Crystal	Symmetry	Case	Functional	Remark	Result
TaRe2B6	Cmcm	-	DFT (PBE)	-	shear modulus 252.3 GPa; Young's modulus 595 GPa
Cs2Ag3InSe4	#134	-	HSE06 hybrid DFT	-	calculated least direct gap 1.71 eV
NaInO2	#166	uniaxially strained by -0.75% along [0001]	SevenNet-0 (machine-learned potential)	-	volume 12.9 Å³/atom
MgCd2HgTe4	Amm2	-	DFT (PBE)	-	hole mass (harmonic mean over directions) 0.104 m_e; shear modulus (Hill average) 12.94 GPa; Young's modulus (Hill average) 34.54 GPa
Ca5S4Br2	#164	-	r2SCAN+rVV10	-	density 2.92 g/cm³; energy above competing phases 45 meV/atom; cohesive energy 4.78 eV/atom
perovskite PrCoO3	#62	-	DFT (PBE)	-	energy of formation -2.14 eV/atom
HfZr2Sb3	Cmcm	-	r2SCAN, from the optical spectrum	-	plasma energy of the free electrons 2.13 eV
Sr2CoO3	#12	-	r2SCAN meta-GGA	the magnetic order is undecided	lead of parallel spins over the best other order 1 meV per magnetic atom
BeFe2(SO4)F4	#38	-	r2SCAN+U	-	lead of parallel spins over the best other order -3.1 meV per magnetic atom
L12 Ni3Ge	#221	-	DFT-LDA	-	mean Fermi velocity 1.495 10⁵ m/s
Ni6AlSe2	#119	nonmagnetic calculation	DFT (PBE)	-	volume 13.9 Å³/atom
BaFeNS	Cmcm	-	r2SCAN+rVV10	-	density 5.12 g/cm³; energy above competing phases 80 meV/atom; cohesive energy 4.99 eV/atom
Sc2GaN3	#139	uniaxially strained by -3% along [001]	DFT (PBEsol)	-	bulk modulus 220 GPa
RbSrSb	#129	-	r2SCAN+rVV10	-	largest Brillouin figure n⁷p²/ρv 80.7 10⁻⁹ m² s/kg; change of the mean refractive index with pressure 1.39 10⁻³ per GPa; largest stress-optic coefficient 29.42 per TPa; largest acousto-optic figure of merit for longitudinal sound 9.60 10⁻¹⁵ s³/kg
Ba4CdSn6	#187	-	DFT (PBE)	-	spin polarisation of the current, negative for the minority spin 0.0 %; ratio of the highest to the middle plasma frequency 2.7
Ta4Nb2Si3	#140	-	DFT (PBE)	-	calculated band gap 0.00 eV